Task: estimate the r2SCAN+U result for BaSr7Cu2Co6O24 (space group #38).
Answer: nearest-neighbour Co–O distance 1.83 Å, nearest-neighbour Cu–O distance 1.94 Å, nearest-neighbour Sr–O distance 2.60 Å and nearest-neighbour Ba–O distance 2.76 Å

Task: estimate the r2SCAN result for La2AgAl (space group #25).
Answer: nearest-neighbour Ag–Al distance 3.09 Å, nearest-neighbour La–Ag distance 3.18 Å and nearest-neighbour La–Al distance 3.25 Å

Task: estimate the r2SCAN+U result for BaMg30CoO32 (space group P4/mmm).
Answer: nearest-neighbour Co–O distance 1.90 Å, nearest-neighbour Mg–O distance 1.90 Å and nearest-neighbour Ba–O distance 2.37 Å

Task: estimate the r2SCAN result for CoPdSe4 (space group #14).
Answer: closest Se–Se contact distance 2.39 Å, nearest-neighbour Co–Se distance 2.45 Å and nearest-neighbour Pd–Se distance 2.58 Å

Q: What does r2SCAN give for YNb2Al4 (space group #139)?
A: The closest Al–Al contact distance is 2.67 Å, the closest Nb–Nb contact distance is 2.74 Å and the nearest-neighbour Y–Al distance is 2.98 Å.

Q: What does r2SCAN give for Ba3Cu2Ga2 (space group C2/m)?
A: The closest Ga–Ga contact distance is 2.48 Å, the nearest-neighbour Cu–Ga distance is 2.49 Å and the nearest-neighbour Ba–Cu distance is 3.16 Å.

Q: What does r2SCAN give for TiV3O9 (space group #15)?
A: The nearest-neighbour V–O distance is 1.69 Å and the nearest-neighbour Ti–O distance is 1.94 Å.

Task: estimate the r2SCAN+rVV10 result for K5HCl4 (space group #166).
Answer: nearest-neighbour K–H distance 2.93 Å and nearest-neighbour K–Cl distance 3.10 Å

Q: What does r2SCAN give for LaInPO (space group #166)?
A: The nearest-neighbour La–O distance is 2.40 Å and the nearest-neighbour In–P distance is 2.61 Å.

Q: What does r2SCAN+rVV10 give for Rb3Y2ThS6 (space group #12)?
A: The nearest-neighbour Y–S distance is 2.78 Å, the nearest-neighbour Th–S distance is 2.81 Å and the nearest-neighbour Rb–S distance is 3.27 Å.

Task: estimate the r2SCAN+rVV10 result for Cs2P3 (space group #69).
Answer: closest P–P contact distance 2.15 Å and nearest-neighbour Cs–P distance 3.58 Å

Task: estimate the r2SCAN+rVV10 result for RbLaCdCl6 (space group P-31c).
Answer: nearest-neighbour Cd–Cl distance 2.64 Å, nearest-neighbour La–Cl distance 2.80 Å and nearest-neighbour Rb–Cl distance 3.24 Å

Task: estimate the r2SCAN result for Cd4Be3Si3O12Se (space group #218).
Answer: nearest-neighbour Be–O distance 1.63 Å, nearest-neighbour Si–O distance 1.63 Å, nearest-neighbour Cd–O distance 2.21 Å and nearest-neighbour Cd–Se distance 2.61 Å

Task: estimate the r2SCAN+rVV10 result for CdSbO2F (space group #11).
Answer: nearest-neighbour Sb–O distance 1.96 Å and nearest-neighbour Cd–F distance 2.15 Å

Q: What does r2SCAN give for PdCu5Zn4 (space group #12)?
A: The nearest-neighbour Cu–Zn distance is 2.53 Å, the closest Cu–Cu contact distance is 2.60 Å and the nearest-neighbour Pd–Zn distance is 2.60 Å.

Q: What does r2SCAN give for Ba3Ir3In (space group #63)?
A: The closest Ir–Ir contact distance is 2.50 Å, the nearest-neighbour Ir–In distance is 2.78 Å and the nearest-neighbour Ba–Ir distance is 3.09 Å.

Q: What does r2SCAN+rVV10 give for C11H9NO2Se (space group #2)?
A: The nearest-neighbour C–H distance is 1.08 Å, the nearest-neighbour C–N distance is 1.32 Å, the closest C–C contact distance is 1.38 Å and the nearest-neighbour O–Se distance is 1.62 Å.

Q: What does r2SCAN give for Hf3Zr3NiBi2 (space group #189)?
A: The nearest-neighbour Hf–Ni distance is 2.59 Å and the nearest-neighbour Zr–Bi distance is 3.03 Å.

Q: What does r2SCAN give for FeCoRh2 (space group P4/mmm)?
A: The nearest-neighbour Co–Rh distance is 2.58 Å and the nearest-neighbour Fe–Rh distance is 2.58 Å.

Task: estimate the r2SCAN+rVV10 result for La6SnSe5 (space group #12).
Answer: nearest-neighbour La–Se distance 3.04 Å and nearest-neighbour La–Sn distance 3.14 Å

Task: estimate the r2SCAN result for Ag3Au12Zn (space group P4/mmm).
Answer: closest Au–Au contact distance 2.85 Å, nearest-neighbour Au–Zn distance 2.85 Å and nearest-neighbour Ag–Au distance 2.90 Å

Q: What does r2SCAN+U give for fresnoite-type Rb2V3O8?
A: The nearest-neighbour V–O distance is 1.60 Å and the nearest-neighbour Rb–O distance is 2.85 Å.

Q: What does r2SCAN give for MgHf2Ir3 (space group P4/mmm)?
A: The nearest-neighbour Hf–Ir distance is 2.73 Å and the nearest-neighbour Mg–Ir distance is 2.78 Å.

Task: estimate the r2SCAN+rVV10 result for KZn(O2)Cl3 (space group #14).
Answer: closest O–O contact distance 1.21 Å, nearest-neighbour Zn–Cl distance 2.19 Å and nearest-neighbour K–Cl distance 3.04 Å